Simulation summary

At the r2SCAN+D3(BJ)-ATM level, a 2D form of HfVS2Se2 in Cm, No. 8 (1 layer thick) shows a cleavage energy of 0.3 J/m².

At the rVV10 level, a sheet of MgMn2O8 in P-3m1 (3 layers) shows a cleavage energy of 0.3 J/m².